formula & functional & work of separation [J/m²] & shortest distance across [Å] & interface dipole [eV] \\
\hline
strontium orthotitanate (001) (I4/mmm) grown on silicon nitride (10$\bar{1}$0) (P31c) & r²SCAN+rVV10 & 2.25 & 1.60 & -2.53 \\
sodium fluoride (100) (Fm$\bar{3}$m) grown on Al$_4$SiC$_4$(10$\bar{1}$0) (P6$_3$mc) & r²SCAN+rVV10 & 0.912 & 1.76 & -3.26 \\